DFT results

compound; space group; case; theory; result
BeB2C2; Pmmn; (011) face, outermost layer 2 C, subsurface Be, from the bulk band edges; DFT-HSE06; surface electron affinity 4.8 eV
In2Al2BAs5; R3m; (11-20) surface, 4.0 Å film; HISS; surface electron affinity 3.6 eV
LiNbF6; R-3; (2-1-16) face, outermost layer half a layer of F, subsurface F, 2 F, LiNb, half a layer of F and F, from the bulk band edges; DFT-r2SCAN; surface electron affinity 4.8 eV
Ca2Ti3O8; C2/m; (110) face, outermost layer O, subsurface O and CaTi, from the bulk band edges; DFT-HSE06; surface electron affinity 2.7 eV
UO3; P2_12_12_1; (100) face, 10.4 Å thick film; r2SCAN+rVV10; surface electron affinity 5.3 eV
BeHg2Te3; Cmc2_1; (100) face, 19.6 Å thick film; DFT-PBEsol; surface electron affinity 4.0 eV
Y2Si9B36C; Cm; (20-1) face, outermost layer half a layer of Y, subsurface Si3B3C, from the bulk band edges; DFT-r2SCAN; surface electron affinity 3.5 eV
ScSe2; -; two-dimensional (2D) nanosheet; HISS; electron affinity 4.0 eV
KCu2H3Se2O10; C2/m; (11-2) face, outermost layer half a layer of O, subsurface O (out of HO2), KSe (out of KCuHSe2O2), O (out of HO2), half a layer of O and Cu, from the bulk band edges; DFT-HSE06; surface electron affinity 4.3 eV
Gd3ONSe2; C2/m; (20-1) face, outermost layer O, subsurface Gd, from the bulk band edges; DFT-HSE06; surface electron affinity 2.7 eV
SrAu2O4; I4_1/a; (121) face, outermost layer O, subsurface O and Sr, from the bulk band edges; DFT-r2SCAN; surface electron affinity 3.9 eV
Co2V2O7; C2/m; (010) face, 8.5 Å thick film; HSEsol; surface electron affinity 3.9 eV